Computed values

Compound	Symmetry	Theory	Average distance from the Os site to its first coordination shell [Å]
Os2BSb	P21, no. 4	DFT-PBE	2.193